DFT results

* trigonal Ge2Sb2Te5: r2SCAN+rVV10 energy above the hull (EAH) 17 meV atom⁻¹, cohesive energy (E_coh) 3.00 eV per atom, calculated density 6.34 g/cc, formation energy with SOC -0.078 eV per atom [measured: density 6.441 g/cm³ (trigonal, X-ray density), formation enthalpy -96.16 kJ/mol, or -0.1107 eV/atom (layered tetradymite-like, 298 K, silver-saturated, extrapolated from 455-505 K, EMF of galvanic cells)]